According to r2SCAN, Cr2Mn2Fe2GeSi (P-4m2) has a Ge 4s electron count per atom (filled states) of 1.4, a Ge 4s-band center vs. EF (occupied states) of -9.66 eV, a Ge 4p electron count per atom (filled states) of 3.4, a Ge 4p-band center vs. EF (occupied states) of -3.95 eV, a Si 3p electron count per atom (filled states) of 3.4 and a Si 3p-band center vs. EF (occupied states) of -4.16 eV.
At the r2SCAN level, Y3Mg3ZnAl2 (P-62m) shows an Y 4d electron count per atom (filled states) of 2.3, an Y 4d-band center vs. EF (occupied states) of -1.42 eV, a Zn 3d electron count per atom (filled states) of 10, a Zn 3d-band center vs. EF (occupied states) of -7.26 eV, an Al 3p electron count per atom (filled states) of 2.9 and an Al 3p-band center vs. EF (occupied states) of -1.53 eV.
According to r²SCAN+rVV10, K3Tl4InI8 (R-3m) has a K 3p electron count per atom (filled states) of 6.0, a VBM-referenced center of mass of the occupied K 3p partial DOS of -13.82 eV, a Tl 6s electron count per atom (filled states) of 2.0, a VBM-referenced center of mass of the occupied Tl 6s partial DOS of -4.71 eV, a Tl 6p electron count per atom (filled states) of 0.9 and an In 5s electron count per atom (filled states) of 1.9.
At the r2SCAN level, La3Cu2Al3 (Cmcm) shows a La 5d electron count per atom (filled states) of 2.3, a La 5d-band center vs. EF (occupied states) of -1.81 eV, a La 4f electron count per atom (filled states) of 0.1, a La 4f-band center vs. EF (occupied states) of -1.24 eV, a Cu 3d electron count per atom (filled states) of 9.7 and a Cu 3d-band center vs. EF (occupied states) of -3.14 eV.
According to r2SCAN, Ca2CoC (I-42d) has a Co 3d electron count per atom (filled states) of 7.9, a Co 3d-band center vs. EF (occupied states) of -1.92 eV, a C 2p electron count per atom (filled states) of 3.9 and a C 2p-band center vs. EF (occupied states) of -2.89 eV.
According to r2SCAN, BaCuGa (P2_13) has a Ba 5p electron count per atom (filled states) of 6.0, a Ba 5p-band center vs. EF (occupied states) of -13.87 eV, a Cu 3d electron count per atom (filled states) of 9.7, a Cu 3d-band center vs. EF (occupied states) of -3.11 eV, a Ga 4s electron count per atom (filled states) of 1.6 and a Ga 4s-band center vs. EF (occupied states) of -6.00 eV.
According to r2SCAN, Mg3PtAu (Fmmm) has a Pt 5d electron count per atom (filled states) of 9.5, a Pt 5d-band center vs. EF (occupied states) of -3.54 eV, an Au 5d electron count per atom (filled states) of 9.8 and an Au 5d-band center vs. EF (occupied states) of -5.13 eV.
At the r²SCAN+U level, In3CrF6 (P4/mnc) shows an In 5s electron count per atom (filled states) of 1.8, a VBM-referenced center of mass of the occupied In 5s partial DOS of -2.03 eV, an In 5p electron count per atom (filled states) of 0.5, a VBM-referenced center of mass of the occupied In 5p partial DOS of -4.30 eV, a Cr 3d electron count per atom (filled states) of 3.9 and a VBM-referenced center of mass of the occupied Cr 3d partial DOS of -2.88 eV.
At the r2SCAN level, Sr5Rh2Sb (I4/mcm) shows a Rh 4d electron count per atom (filled states) of 9.0, a Rh 4d-band center vs. EF (occupied states) of -1.63 eV, a Sb 5s electron count per atom (filled states) of 1.8, a Sb 5s-band center vs. EF (occupied states) of -9.23 eV, a Sb 5p electron count per atom (filled states) of 4.9 and a Sb 5p-band center vs. EF (occupied states) of -2.40 eV.
At the r2SCAN level, PrPt3B (P4mm) shows a Pr 5d electron count per atom (filled states) of 2.1, a Pr 5d-band center vs. EF (occupied states) of -3.81 eV, a Pt 5d electron count per atom (filled states) of 8.9, a Pt 5d-band center vs. EF (occupied states) of -3.81 eV, a B 2p electron count per atom (filled states) of 2.5 and a B 2p-band center vs. EF (occupied states) of -4.65 eV.
At the r2SCAN level, MgPd15Cu4 (P4/mmm) shows a Pd 4d electron count per atom (filled states) of 9.4, a Pd 4d-band center vs. EF (occupied states) of -2.66 eV, a Cu 3d electron count per atom (filled states) of 9.8 and a Cu 3d-band center vs. EF (occupied states) of -2.07 eV.
According to r2SCAN, Zn4Ga9Al11 (Cmmm) has an Al 3p electron count per atom (filled states) of 2.0 and an Al 3p-band center vs. EF (occupied states) of -4.62 eV.
According to r²SCAN+U, SrCaMnGaO5 (C2) has an O 2p electron count per atom (filled states) of 5.2 and a VBM-referenced center of mass of the occupied O 2p partial DOS of -2.48 eV.
At the r2SCAN level, Sc3Mg2Pd (Cmmm) shows a Sc 3d electron count per atom (filled states) of 2.0, a Sc 3d-band center vs. EF (occupied states) of -1.40 eV, a Pd 4d electron count per atom (filled states) of 9.3 and a Pd 4d-band center vs. EF (occupied states) of -3.66 eV.
According to r2SCAN, Pt3Cu6Au (P21/m) has a Pt 5d electron count per atom (filled states) of 9.2, a Pt 5d-band center vs. EF (occupied states) of -3.11 eV, a Cu 3d electron count per atom (filled states) of 9.8, a Cu 3d-band center vs. EF (occupied states) of -2.47 eV, an Au 5d electron count per atom (filled states) of 9.7 and an Au 5d-band center vs. EF (occupied states) of -4.87 eV.
According to r2SCAN, Zr3Cu2In3 (P-62m) has a Zr 4d electron count per atom (filled states) of 3.2, a Zr 4d-band center vs. EF (occupied states) of -1.77 eV, a Cu 3d electron count per atom (filled states) of 9.6, a Cu 3d-band center vs. EF (occupied states) of -3.38 eV, an In 5s electron count per atom (filled states) of 1.1 and an In 5s-band center vs. EF (occupied states) of -5.94 eV.
According to r2SCAN, K3Sc3ZrS8 (R-3m) has a K 3p electron count per atom (filled states) of 6.0, a VBM-referenced center of mass of the occupied K 3p partial DOS of -13.25 eV, a Sc 3d electron count per atom (filled states) of 1.6, a Zr 4d electron count per atom (filled states) of 2.5, a S 3p electron count per atom (filled states) of 4.9 and a VBM-referenced center of mass of the occupied S 3p partial DOS of -1.93 eV.
At the r2SCAN level, Sr3AuAl3Ge2 (P-62m) shows an Au 5d electron count per atom (filled states) of 9.6, an Au 5d-band center vs. EF (occupied states) of -5.25 eV, an Al 3p electron count per atom (filled states) of 2.4, an Al 3p-band center vs. EF (occupied states) of -2.92 eV, a Ge 4s electron count per atom (filled states) of 1.5 and a Ge 4s-band center vs. EF (occupied states) of -8.16 eV.
According to r2SCAN, ZnBeSe2 (Pmn2_1) has a Zn 3d electron count per atom (filled states) of 10, a VBM-referenced center of mass of the occupied Zn 3d partial DOS of -6.59 eV, a Se 4p electron count per atom (filled states) of 4.8 and a VBM-referenced center of mass of the occupied Se 4p partial DOS of -2.84 eV.
According to r²SCAN+U, Sr2YCu2CoO7 (Fmmm) has an O 2p electron count per atom (filled states) of 5.2 and a VBM-referenced center of mass of the occupied O 2p partial DOS of -2.58 eV.
According to r²SCAN+rVV10, Ba4PdPtCl2 (P2/m) has a Ba 5p electron count per atom (filled states) of 6.0, a Ba 5p-band center vs. EF (occupied states) of -14.31 eV, a Pd 4d electron count per atom (filled states) of 9.7, a Pd 4d-band center vs. EF (occupied states) of -2.97 eV, a Pt 5d electron count per atom (filled states) of 9.5 and a Pt 5d-band center vs. EF (occupied states) of -3.06 eV.
At the r2SCAN level, Y6AsS5 (C2/m) shows an Y 4d electron count per atom (filled states) of 2.1, an As 4s electron count per atom (filled states) of 1.5, an As 4s-band center vs. EF (occupied states) of -11.73 eV, an As 4p electron count per atom (filled states) of 3.9, an As 4p-band center vs. EF (occupied states) of -3.49 eV and a S 3p electron count per atom (filled states) of 4.7.
According to r²SCAN+rVV10, K4LaAc3Te8 (R-3m) has a K 3p electron count per atom (filled states) of 6.0, a VBM-referenced center of mass of the occupied K 3p partial DOS of -13.25 eV, a La 5d electron count per atom (filled states) of 1.7, a La 4f electron count per atom (filled states) of 0.2, a VBM-referenced center of mass of the occupied La 4f partial DOS of -0.60 eV and an Ac 6d electron count per atom (filled states) of 1.8.
At the r2SCAN level, ScCu6Zn6 (Immm) shows a Sc 3d electron count per atom (filled states) of 2.1, a Sc 3d-band center vs. EF (occupied states) of -1.92 eV, a Cu 3d electron count per atom (filled states) of 9.8, a Cu 3d-band center vs. EF (occupied states) of -3.30 eV, a Zn 3d electron count per atom (filled states) of 10 and a Zn 3d-band center vs. EF (occupied states) of -7.53 eV.